formula	space group	case	theory	electronic heat capacity coefficient γ [mJ/(mol K²)]
SnTi3CGe3	P3m1	-	PBEsol+DMFT	17.144
NbIr	-	(101) film, about 9 Å thick, with Ta for the outermost Nb	PBEsol+DMFT	3.776
CaRhBi	Pnma	-	PBEsol+DMFT	3.765
Ru2NiAl3	P4/mmm	-	PBEsol+DMFT	7.746